Simulation summary

When electrons as charge carriers in LuBi2O4I (space group P4/mmm) is calculated with HSE06 with spin–orbit coupling, the S (600 K, doping 1e+18 cm⁻³) is -420 uV/K, the S (600 K, doping 1e+19 cm⁻³) is -228 uV/K and the S (600 K, doping 1e+20 cm⁻³) is -79 uV/K.

We ran r2SCAN on HfZr4N6 (hafnium zirconium nitride) (space group Cmcm) and found that its mean atomic volume is 12.2 Å³ per atom.

We ran r2SCAN+rVV10 on LaCoB (space group P4/nmm) and found that its magnetic polarization J is 0.089 T and its spin polarization at E_F is -3 %.

When LiPaVS4 (space group Imma) is calculated with r2SCAN, the V-projected spin moment magnitude from a calculation with spin-orbit coupling is 2.17 μB.